{"formula": "Li7TaO6", "sg": "R3, #146", "xc": "MACE-MPA-0 (machine-learned potential)", "cell volume (hexagonal axes, Z = 3) [Å³]": 402.3}
{"formula": "InSn", "sg": "P63/mmc, #194", "xc": "optB86b-vdW", "volume of the conventional unit cell (4 atoms) [Å³]": 116.8}
{"formula": "Ag2InAlSe4", "sg": "I-4", "xc": "DFT (r2SCAN)", "unit cell volume [Å³]": 420.5, "number of atoms in the cell": 16, "volume per atom [Å³]": 26.28}
{"formula": "BaSnIr2O6", "sg": "P63/m, #176", "xc": "hybrid DFT (HSE06)", "unit cell volume (Z = 2) [Å³]": 316.2}